YRhCuSi2 in I-4m2 by r2SCAN -> volume of the unit cell (10 atoms) 160.0 Å³
IrRu2 in Immm by r2SCAN-L -> conventional cell volume (6 atoms) 84.29 Å³
rutile TiO2 in P42/mnm by PET-OMAD-S (machine-learned potential) -> unit-cell volume 61.89 Å³, number of atoms in the cell 6
K2MgH4 in I4/mmm by PBEsol -> unit cell volume 213.4 Å³, number of formula units Z 2
BaZnBiF in P4/nmm by r2SCAN+rVV10 -> volume of the conventional unit cell 196.5 Å³, number of atoms in the cell 8, volume per atom 24.56 Å³
Mg5ZnO6 in P31m by PET-OMAD-S (machine-learned potential) -> volume of the unit cell (12 atoms) 142.8 Å³, volume per atom 11.90 Å³
BaAlGeH in P3m1 by LDA -> unit-cell volume 80.83 Å³, number of formula units Z 1, volume per atom 20.21 Å³
NiAgZnBi2 in P1 by r2SCAN+rVV10 -> unit-cell volume (80 atoms) 1818 Å³